Computed values

In2Ag (C2/m); LDA; unit cell volume: 125.5 Å³; number of atoms in the cell: 6
CuNiRuNb (Pmmm); r2SCAN; unit cell volume: 52.90 Å³; number of atoms in the cell: 4; volume per atom: 13.22 Å³
Zr5Ge4 (P63/mcm); LDA; unit cell volume: 325.8 Å³; number of formula units Z: 2
ZnNaTeH (R-3m); rev-vdW-DF2; unit cell volume (hexagonal axes): 526.1 Å³; number of atoms in the cell: 24; volume per atom: 21.92 Å³
Th2Si (I4/mcm); r2SCAN; unit cell volume (12 atoms): 327.2 Å³; volume per atom: 27.27 Å³
Cd5Mg2Te2Se5 (Imm2); r2SCAN; unit cell volume (Z = 2): 831.9 Å³
MoTi3N2 (C2/m); PET-MAD-S 1.6 (machine-learned potential); unit cell volume: 294.8 Å³; number of formula units Z: 4
InK2CsCl6 (R3); LDA; unit cell volume (hexagonal axes): 926.6 Å³; number of formula units Z: 3
Sn3Ge2Pb7 (Cm); r2SCAN; unit cell volume: 886.6 Å³; number of atoms in the cell: 24
Y2AsI2 (R-3m); vdW-DF-cx; unit cell volume (hexagonal axes, Z = 3): 460.7 Å³; volume per atom: 30.71 Å³
CdPb2Se3 (P-3m1); PW91; unit cell volume (Z = 1): 165.2 Å³; volume per atom: 27.54 Å³
Sc4P2SbAsO16 (Immm); HSE06; unit cell volume: 494.3 Å³; number of atoms in the cell: 48; volume per atom: 10.30 Å³
dilithium metasilicate (Cmc21); rigid-ion Morse (force field); unit cell volume: 240.4 Å³; number of formula units Z: 4
HfSrBaSe4 (Pm); r2SCAN; unit cell volume (Z = 2): 454.4 Å³
MoNbGaO7 (P21/c); r2SCAN+rVV10; unit cell volume (40 atoms): 446.0 Å³
K3NaW2Tc2O12 (P63/mmc); r2SCAN+rVV10; unit cell volume (40 atoms): 495.2 Å³
MoWTa2C4 (P3m1); PBEsol; unit cell volume: 86.65 Å³; number of formula units Z: 1; volume per atom: 10.83 Å³
FeCo2Ni2 (Cmmm); r2SCAN; unit cell volume (Z = 4): 217.6 Å³
rock salt calcium monoselenide (Fm-3m); PET-OMat-S+D3(BJ) (machine-learned potential); unit cell volume (8 atoms): 202.7 Å³
Pb2Zn2GeO8 (C2/m); MACE-MPA-0+D3(BJ) (machine-learned potential); unit cell volume (26 atoms): 348.4 Å³; volume per atom: 13.40 Å³
CuAgLa (C2/m); PBEsol; unit cell volume (12 atoms): 252.7 Å³
MgCu2Sr2O2Se2 (I4/mmm); MACE-MPA-0 (machine-learned potential); unit cell volume: 308.1 Å³; number of atoms in the cell: 18
Sr2MgWSe6 (I4/m); PET-OMAD-S (machine-learned potential); unit cell volume (Z = 2): 492.5 Å³
plumbous oxide (Fm-3m); PBEsol; unit cell volume (8 atoms): 139.2 Å³; volume per atom: 17.40 Å³
lithium iodide (P63/mmc); PBEsol; unit cell volume: 102.3 Å³; number of formula units Z: 2
half-Heusler PbPtZr; r2SCAN; unit cell volume (12 atoms): 270.6 Å³
Ba3NP (Pm-3m); PBEsol; unit cell volume: 154.3 Å³; number of atoms in the cell: 5; volume per atom: 30.86 Å³
LuGeS (P4/nmm); r2SCAN; unit cell volume (6 atoms): 118.0 Å³
GaBAsSb (R3m); PBEsol; unit cell volume (hexagonal axes, 12 atoms): 244.3 Å³
ordered In0.5Al0.5P (C2/m); PET-OMAD-S (machine-learned potential); unit cell volume (8 atoms): 144.5 Å³
PdTiS2 (R-3m); PBEsol; unit cell volume (hexagonal axes, 12 atoms): 206.6 Å³
Sn2RbCsI5Br (Pmc21); r2SCAN+rVV10; unit cell volume: 863.2 Å³; number of formula units Z: 2